Calculated properties

formula  symmetry  system  theory  variation of the total magnetic moment [μB]
Cr₂NiO₄  Ima2, no. 46  V_Ni⁰, nickel chemical potential at its upper limit  r2SCAN+U  2.1
BiO₃Y  Pnma, no. 62  V_Bi⁰, bismuth chemical potential at its upper limit  DFT-r2SCAN  1
BaNi₂O₈P₂  R-3, no. 148  V_O⁰, 6c position, (x, y, z) = (0, 0, 0.36), oxygen-rich environment  r2SCAN+U  0.0
MoO₃Y  Pnma, no. 62  V_O⁰, 8d (0.19, 0.57, 0.68), O-rich chemical potentials  r2SCAN+U  0.0
ZnWO4  C2/c  neutral Zn vacancy, Zn-rich  r2SCAN+rVV10  0.0
InO₆Sr₂Ta  C2/m, no. 12  V_Sr⁰, strontium chemical potential at its upper limit  DFT-r2SCAN  0.0
MgO₃V  Cmcm, no. 63  Vac_V⁰, vanadium chemical potential at its upper limit  r2SCAN+U  5
wurtzite CoO  P63mc  neutral Co vacancy, Co-rich  r2SCAN+U  5
Ba₂CoO₆W  Fm-3m, no. 225  V_Ba⁰, barium chemical potential at its upper limit  r2SCAN+U  0.0
perovskite F₃KNi  Pm-3m, no. 221  V_Ni⁰, nickel chemical potential at its upper limit  r2SCAN+U  0.0
Ca₂O₄Ti  Pnma, no. 62  V_Ti⁰, titanium chemical potential at its upper limit  DFT-r2SCAN  0.0
Bi₂O₉Si₃  P6₃/m, no. 176  V_Si⁰, silicon chemical potential at its upper limit  DFT-r2SCAN  0.0
fresnoite-type Ba₂O₈Si₂V  -  Vac_Ba⁰, barium chemical potential at its upper limit  r2SCAN+U  0.0
SrV3O7  Pmmn  neutral Sr vacancy, Sr-rich  r2SCAN+U  4
K2NiF4-type O₄SnSr₂  I4/mmm, no. 139  V_Sr⁰, strontium chemical potential at its upper limit  DFT-r2SCAN  0.0
Ba₂NbO₆W  Fm-3m, no. 225  V_Ba⁰, barium chemical potential at its upper limit  r2SCAN+U  0.0